Computed values

Compound	Space group	System	Method	Remark	Result
W2AlMnO8	No. 7	-	r2SCAN+U and HSE06	-	static k value 18.5
Mg23Sr6	No. 225	-	DFT (r2SCAN)	-	ΔE_f -0.08 eV per atom
BaCaSn2O6	Imm2	-	DFT (r2SCAN)	-	lowest Γ-point phonon frequency excluding acoustic modes (imaginary reported as negative) -84.30 cm-1; relative permittivity ε_r (electronic contribution, averaged over directions) 4.165; direction-averaged n(0) 2.041
RbLaCdSe3	Cmcm	-	r2SCAN+rVV10	-	abs(C_Q) for La 28.2 MHz; position of the highest-frequency peak in the lanthanum NQR spectrum 5.71 MHz; principal component of the electric field gradient at the cadmium site -7.57 ×10²¹ V/m²; asymmetry parameter η of the Cd EFG tensor 0.06
Ba7InB6O18	No. 148	-	DFT (r2SCAN)	-	Ba phonon band center 91 cm-1; In phonon band center 159 cm-1; B phonon band center 854 cm-1; O phonon band center 424 cm-1
MnCu2SiS4	No. 121	calculated at 600 K	DFT (r2SCAN)	-	100 × F_cubic/F_harmonic at classical thermal displacements 28; percent 4-phonon contribution to τ⁻¹ of heat-carrying phonons 25; percent of lattice heat conduction due to interband phonon tunneling 9
B4 ZnO	-	Li–Al complex (Li_Zn–Al_Zn)	hybrid DFT (HSE06)	Li_Zn probably holds its hole too weakly here	binding energy (Fermi level in the middle of the gap, > 0 is attractive) 0.55 eV; binding energy (Fermi level at the conduction band minimum, > 0 is attractive) 0.55 eV
Y6SeO12	No. 148	-	DFT (r2SCAN)	-	volume 13.2 Å³/atom